DFT results

At the diffusion Monte Carlo on cohesion (with LDA's fixed nodes, against r2SCAN) level, CCl2N2Sr2 in C2/m shows a DMC correction to E_coh of -0.03 eV per atom.